Simulation summary

TiPtSe2Te2 (Cm) was studied in r2SCAN+rVV10, where its mean bond length between the Ti site and its 8 nearest neighbours equals 2.786 Å.
Within DFT (r2SCAN), Hf2N (#136) is found to have a ρλ along the worst axis of 24.2 ×10⁻¹⁶ Ω m².